Within DFT-r2SCAN, W10Si3B3 (Fmm2, orthorhombic) (remark: metallic, and in good metals electrons carry most of the heat) is found to have a B/G of 2.21, a longitudinal sound velocity vL of 5.62 km/s, a transverse elastic wave velocity vt of 2.99 km/s, an average sound velocity of 3.34 km/s, a TD of 421 K and a minimum lattice contribution to the thermal conductivity of 1.2 W m-1 K-1.
Within MS-PBEl, Hf2Zr4FeSn2 (Amm2, orthorhombic) is found to have an electronic density of states near the Fermi level (within about 0.2 eV) of 1.022 states/eV per atom.
ZrRu2Ge (Fm-3m, cubic) was studied in DFT-r2SCAN (remark: without LO-TO splitting), where its ω_max(Γ) equals 226 1/cm.
Pm-3m FeCo(110) on Pnma SrH2(100) was studied in r2SCAN+rVV10, where its minimum distance across the interface d_min equals 1.69 Å and its interface dipole Δ equals 2.20 eV.
Within r2SCAN+U, CsCoAcF6 (Imma) is found to have a Cs 5p orbital occupancy per atom of 5.9, a normalized first moment of the occupied Cs 5p projected density of states about the VBM of -6.59 eV, a Co 3d orbital occupancy per atom of 7.1, a normalized first moment of the occupied Co 3d projected density of states about the VBM of -2.05 eV, an Ac 6d orbital occupancy per atom of 0.8 and a normalized first moment of the occupied Ac 6d projected density of states about the VBM of -4.31 eV.
Within r2SCAN with HSE06 band edges, interstitial H in Ag3PS4 (Pmn21, orthorhombic) (in the growth that favours it most) is found to have a formation energy (charge +1, Fermi level at VBM) of 0.44 eV, a formation energy (charge 0, Fermi level at VBM) of 2.06 eV and a formation energy (charge -1, Fermi level at VBM) of 3.23 eV.
Be2GeSiP4 (I-4, tetragonal) was studied in DFT-r2SCAN, where its atomic volume equals 17.1 Å^3/atom.
Within r2SCAN+rVV10 with HSE06 band edges, orthorhombic lead zirconate (001) on top of orthorhombic barium titanate (010) is found to have a valence band lineup (PbZrO3 measured from BaTiO3) of 1.91 eV and a conduction band lineup (PbZrO3 measured from BaTiO3) of 1.93 eV.